Zr2Ti4TaMoGe4 (space group I4mm)
functional: PET-OMAD-S (machine-learned potential)
unit cell volume (Z = 2): 395.3 Å³